Calculated properties

SmPS4 (space group I41/acd) by r²SCAN -> vibrational entropy at 50 K 18.6 J/(mol K), vibrational entropy at 100 K 56.4 J/(mol K), vibrational entropy at 200 K 121.2 J/(mol K), vibrational entropy at 298 K 169.8 J/(mol K), vibrational entropy at 600 K 265.8 J/(mol K), vibrational entropy at 1000 K 340.2 J/(mol K)
Co2Pt2Ni5 (space group C2/m) by PBEsol+DMFT -> electronic specific heat coefficient 174.60 mJ/(mol K²)